DFT results

Calculations on CsCd$_2$Cl$_5$ (Cmcm) with r2SCAN+rVV10 yield a formation energy per atom of -1.66 eV per atom.
With r2SCAN+D3(BJ), we obtain for ZrTe$_2$S$_6$ (C2/m) a formation energy per atom of -0.61 eV per atom.
With r2SCAN+rVV10, we obtain for Sn$_5$SbTe$_4$ (I4/m) a volume-normalized absorption cross section of a small nanosphere in water (400–700 nm) of 8.1 μm²/μm³ and a volume-normalized absorption cross section of a small nanosphere in water (700–1350 nm) of 1.5 μm²/μm³.
With r2SCAN+rVV10, we obtain for K$_3$ErCl$_6$ (P2$_1$/c) a hole effective mass along [001] of 4.5 m₀ and an effective hole mass parallel to b of 11 m₀.
Calculations on La$_3$SbO$_3$ (C2/m) with r2SCAN yield an averaged La self-IFC of 154 N/m, an averaged Sb self-IFC of 77 N/m and an averaged O self-IFC of 105 N/m.
Calculations on ZrNiSb (Pnma) with r2SCAN yield a Sb 5p PDOS per atom integrated over occupied states of 3.7 and an occupied Sb 5p band center relative to the Fermi level of -4.33 eV.
Calculations on Zn$_{23}$Be$_2$S$_{24}$ (P1) with HSE06 yield a calculated E$_g$ of 3.06 eV.
Calculations on BNH3F3 (Pbca) with r2SCAN+rVV10 shifted to the HSE06 gap yield a direct absorption edge (α = 1 μm⁻¹) of 10.19 eV, a calculated absorption onset energy minus bandgap of 0.10 eV, a direct absorption edge (α = 10 μm⁻¹) of 11.12 eV, a linear absorption coefficient (direct transitions, 589 nm) of 0.00 per μm and an ideal solar conversion efficiency of a 0.5 micron thick PV cell without phonon-assisted absorption of 0.0 %.